DFT results

* Rh2TeO6 (P4_2/mnm): r²SCAN+SOC (remark: The undoped crystal's own electrons and holes change the coefficient by 10 μV/K or more up to 10²⁰ per cm³ at 300 K, up to 10²¹ at 600 K and up to 10²¹ at 900 K, and the second set's often at heavier doping and lower temperature too. Those values, of which some even have their sign reversed, hang on the gap, and on giving electrons and holes the same relaxation time. r2SCAN usually makes a gap too narrow. HSE06 gives these bands a gap of 1.50 eV) undoped Seebeck coefficient with scattering by density of states (300 K) -258 μV/K, undoped Seebeck coefficient with scattering by density of states (600 K) -190 μV/K, undoped Seebeck coefficient with scattering by density of states (900 K) -170 μV/K
* half-Heusler YNiBi (F-43m): HSE06+SOC undoped Seebeck coefficient with scattering by density of states (300 K) 284 μV/K, undoped Seebeck coefficient with scattering by density of states (600 K) 165 μV/K, undoped Seebeck coefficient with scattering by density of states (900 K) 121 μV/K
* sodium niobium sulfide (NaNbS2) (P6_3/mmc): HSE06+SOC undoped Seebeck coefficient with scattering by density of states (600 K) 702 μV/K, undoped Seebeck coefficient with scattering by density of states (900 K) 448 μV/K
* AlGaCu2Se2S2 (C2): r²SCAN+SOC undoped Seebeck coefficient with scattering by density of states (900 K) -722 μV/K
* Cs2Pd3Se4 (Fmmm): HSE06+SOC undoped Seebeck coefficient with scattering by density of states (900 K) -122 μV/K
* stannite SnHgCu2Se4 (I-42m): r²SCAN+SOC (remark: The undoped crystal's own electrons and holes change the coefficient by 10 μV/K or more up to 10¹⁹ per cm³ at 300 K, up to 10²⁰ at 600 K and up to 10²⁰ at 900 K, and the second set's often at heavier doping and lower temperature too. Those values, of which some even have their sign reversed, hang on the gap, and on giving electrons and holes the same relaxation time. r2SCAN can close a real gap) undoped Seebeck coefficient with scattering by density of states (300 K) -79 μV/K, undoped Seebeck coefficient with scattering by density of states (600 K) -56 μV/K, undoped Seebeck coefficient with scattering by density of states (900 K) -56 μV/K
* titanium disulphide (TiS2) (P6_3mc): r²SCAN+SOC (remark: The undoped crystal's own electrons and holes change the coefficient by 10 μV/K or more up to 10¹⁸ per cm³ at 300 K, up to 10²⁰ at 600 K and up to 10²⁰ at 900 K, and the second set's often at heavier doping and lower temperature too. Those values hang on the gap, and on giving electrons and holes the same relaxation time. r2SCAN usually makes a gap too narrow. HSE06 gives these bands a gap of 0.68 eV) undoped Seebeck coefficient with scattering by density of states (300 K) 324 μV/K, undoped Seebeck coefficient with scattering by density of states (600 K) 179 μV/K, undoped Seebeck coefficient with scattering by density of states (900 K) 134 μV/K
* hafnium(IV) sulfide (HfS2) (Fd-3m): r²SCAN+SOC (remark: The undoped crystal's own electrons and holes change the coefficient by 10 μV/K or more up to 10¹⁸ per cm³ at 900 K, and the second set's often at heavier doping and lower temperature too. Those values hang on the gap, and on giving electrons and holes the same relaxation time. r2SCAN usually makes a gap too narrow. HSE06 gives these bands a gap of 1.37 eV) undoped Seebeck coefficient with scattering by density of states (600 K) -700 μV/K, undoped Seebeck coefficient with scattering by density of states (900 K) -491 μV/K